First-principles data

Ca3 Lu2 O6 [#12] by r2SCAN → unit cell volume 315.9 Å³, number of atoms in the cell 22
Al1 Br6 In1 [#5] by HSE06+D3 → unit cell volume 488.6 Å³, number of formula units Z 2